Simulation summary

1. Ru5Zr2ScB2 [P4/mbm]: r2SCAN energy above hull 33 meV/atom, cohesive energy 6.57 eV/atom, states at Fermi level 0.62 per eV per atom, unenhanced Sommerfeld coefficient 14.7 mJ/(mol K²), density 9.01 g/cm³
2. Pt6La2Sb [C2/m]: r2SCAN energy above hull 48 meV/atom, cohesive energy 5.89 eV/atom, states at Fermi level 0.39 per eV per atom, unenhanced Sommerfeld coefficient 8.28 mJ/(mol K²), density 14.41 g/cm³, formation energy with spin-orbit coupling -0.909 eV/atom
3. GaCa3 [P4_2/n]: r2SCAN energy above hull 46 meV/atom, cohesive energy 2.55 eV/atom, states at Fermi level 0.54 per eV per atom, unenhanced Sommerfeld coefficient 5.12 mJ/(mol K²), density 2.39 g/cm³
4. RuMnSrP2 [I-4m2]: r2SCAN energy above hull 100 meV/atom, cohesive energy 4.54 eV/atom, states at Fermi level 0.45 per eV per atom, unenhanced Sommerfeld coefficient 5.35 mJ/(mol K²), density 5.54 g/cm³
5. CaY2Zn2 [Cmcm]: r2SCAN energy above hull 73 meV/atom, cohesive energy 2.89 eV/atom, states at Fermi level 0.69 per eV per atom, unenhanced Sommerfeld coefficient 8.10 mJ/(mol K²), density 4.56 g/cm³
6. Ni3Hf2As3 [Pnma]: r2SCAN energy above hull 0.0 meV/atom, cohesive energy 5.17 eV/atom, states at Fermi level 0.47 per eV per atom, unenhanced Sommerfeld coefficient 8.96 mJ/(mol K²), density 10.41 g/cm³, formation energy with spin-orbit coupling -0.757 eV/atom
7. B2 TiRu [Pm-3m]: PET-OMAD-S (machine-learned potential) mean linear thermal expansion coefficient at 300 K 7.743 10⁻⁶/K, mean Grüneisen parameter at 300 K 1.785, heat capacity at constant pressure at 300 K 46.14 J/(mol K), entropy at 298.15 K 53.42 J/(mol K)
8. TaGe2 [P6222]: r2SCAN isochoric heat capacity (50 K) 19.2 J/(mol K), isochoric heat capacity (100 K) 47.7 J/(mol K), isochoric heat capacity (200 K) 66.0 J/(mol K), isochoric heat capacity (298 K) 70.8 J/(mol K), isochoric heat capacity (600 K) 73.8 J/(mol K), isochoric heat capacity (1000 K) 74.4 J/(mol K)
9. Ir6CrV [P4/mmm]: PBEsol+DMFT electronic heat capacity coefficient γ 34.608 mJ/(mol K²)
10. YInP2O8 [I-4m2]: r2SCAN vibrational entropy (50 K) 10 J/(mol K), vibrational entropy (100 K) 43 J/(mol K), vibrational entropy (200 K) 125 J/(mol K), vibrational entropy (298 K) 194 J/(mol K), vibrational entropy (600 K) 358 J/(mol K), vibrational entropy (1000 K) 497 J/(mol K)
11. Ir2NiO6 [P42/mnm]: PBEsol+DMFT electronic heat capacity coefficient γ 23.175 mJ/(mol K²)
12. NiCoMn3B5 [Cmcm], double counting: fixed, bands: r2scan, kelvin: 600: r2SCAN+DMFT at 600 K with a fixed double counting magnetic ions' share of the states at the poorer edge of the gap by DMFT, taken as 0 if there is no gap or a wide band sets it 0.00 %, electronic heat capacity coefficient by DMFT 46 mJ/(mol K²)
13. Ir2Ni2S5 [I-4]: PET-OMat, harmonic, on a structure that the potential relaxed and DFT didn't ratio of the lowest phonon gap's upper edge to its lower (1 if there is no gap) by a learned potential 1.05, zero-point energy by a learned potential 44.0 meV per atom, vibrational entropy at 298 K by a learned potential 237.6 J/(mol K)
14. Al3Co8B [P422]: PBEsol+DMFT electronic heat capacity coefficient γ 132.8 mJ/(mol K²)
15. SnRb3Sb3 [Cm]: r2SCAN+rVV10 energy above hull 19 meV/atom, cohesive energy 2.54 eV/atom, states at Fermi level 0.017 per eV per atom, unenhanced Sommerfeld coefficient 0.28 mJ/(mol K²), density 4.35 g/cm³, formation energy with spin-orbit coupling -0.492 eV/atom
16. MnZnCu2S4 [I-42m]: r2SCAN energy above hull 33 meV/atom, cohesive energy 3.68 eV/atom, states at Fermi level 0.34 per eV per atom, unenhanced Sommerfeld coefficient 6.48 mJ/(mol K²), density 4.20 g/cm³
17. NiAs-type TiSb [P63/mmc]: r2SCAN, harmonic ratio of the lowest phonon gap's upper edge to its lower (1 if there is no gap) by r2SCAN 1.25, zero-point energy by r2SCAN 30.6 meV per atom, vibrational entropy at 298 K by r2SCAN 67.8 J/(mol K)
18. In2Ag3NiAu2 [C222]: PBEsol+DMFT electronic heat capacity coefficient γ 10.136 mJ/(mol K²)
19. Ta2CuO6 [P2_1/c], element: Cu: a learned potential, harmonic, at constant volume, without any electrons' part, on a structure that the potential relaxed and DFT didn't harmonic heat capacity at 298 K by a learned potential 170.1 J/(mol K)
20. PdIrLa2(110) slab [Fm-3m], slab thickness = 7.6 Å: PBEsol+DMFT electronic heat capacity coefficient γ 6.836 mJ/(mol K²)
21. Sc2YS [R3m]: r2SCAN energy above hull 103 meV/atom, cohesive energy 4.81 eV/atom, states at Fermi level 0.43 per eV per atom, unenhanced Sommerfeld coefficient 4.00 mJ/(mol K²), density 3.68 g/cm³
22. VSb2O5 [Pnma]: r2SCAN+U isochoric heat capacity (50 K) 34.4 J/(mol K), isochoric heat capacity (100 K) 72.8 J/(mol K), isochoric heat capacity (200 K) 124.0 J/(mol K), isochoric heat capacity (298 K) 152.8 J/(mol K), isochoric heat capacity (600 K) 184.0 J/(mol K), isochoric heat capacity (1000 K) 193.6 J/(mol K)
23. AuHf4C2 [Cmcm]: r2SCAN energy above hull 41 meV/atom, cohesive energy 7.12 eV/atom, states at Fermi level 0.38 per eV per atom, unenhanced Sommerfeld coefficient 6.30 mJ/(mol K²), density 13.78 g/cm³, formation energy with spin-orbit coupling -0.841 eV/atom
24. Au5Fe [C2/m]: r2SCAN energy above hull 56 meV/atom, cohesive energy 3.57 eV/atom, states at Fermi level 0.41 per eV per atom, unenhanced Sommerfeld coefficient 5.76 mJ/(mol K²), density 17.02 g/cm³, formation energy with spin-orbit coupling 0.047 eV/atom
25. Pt6Y2B [R-3m]: r2SCAN energy above hull 0.0 meV/atom, cohesive energy 6.44 eV/atom, states at Fermi level 0.21 per eV per atom, unenhanced Sommerfeld coefficient 4.50 mJ/(mol K²), density 15.33 g/cm³, formation energy with spin-orbit coupling -1.003 eV/atom
26. Hg2Sr [P6/mmm]: r2SCAN energy above hull 0.0 meV/atom, cohesive energy 1.47 eV/atom, states at Fermi level 0.54 per eV per atom, unenhanced Sommerfeld coefficient 3.81 mJ/(mol K²), density 9.45 g/cm³, formation energy with spin-orbit coupling -0.623 eV/atom
27. NdZnSbO [P4/nmm], element: Zn: r2SCAN, harmonic, at constant volume harmonic heat capacity at 298 K by r2SCAN 91.2 J/(mol K)
28. Au3Pt2Pd3 [Immm]: r2SCAN energy above hull 45 meV/atom, cohesive energy 4.28 eV/atom, states at Fermi level 1.01 per eV per atom, unenhanced Sommerfeld coefficient 19.04 mJ/(mol K²), density 16.95 g/cm³, formation energy with spin-orbit coupling -0.051 eV/atom
29. GaZnMg4 [P4/mmm]: r2SCAN energy above hull 67 meV/atom, cohesive energy 1.92 eV/atom, states at Fermi level 0.31 per eV per atom, unenhanced Sommerfeld coefficient 4.32 mJ/(mol K²), density 3.28 g/cm³
30. Pt9NiTa2 [P4/mmm]: r2SCAN energy above hull 8 meV/atom, cohesive energy 6.53 eV/atom, states at Fermi level 0.45 per eV per atom, unenhanced Sommerfeld coefficient 12.6 mJ/(mol K²), density 19.74 g/cm³, formation energy with spin-orbit coupling -0.542 eV/atom
31. VUN2 [Pnma]: r2SCAN energy above hull 0.0 meV/atom, cohesive energy 6.41 eV/atom, states at Fermi level 0.36 per eV per atom, unenhanced Sommerfeld coefficient 3.40 mJ/(mol K²), density 11.4 g/cm³, formation energy with spin-orbit coupling -1.516 eV/atom
32. Hg2RuF6 [C2/m]: r2SCAN+rVV10 energy above hull 0.0 meV/atom, cohesive energy 3.20 eV/atom, states at Fermi level 0.19 per eV per atom, unenhanced Sommerfeld coefficient 4.14 mJ/(mol K²), density 7.58 g/cm³, formation energy with spin-orbit coupling -1.692 eV/atom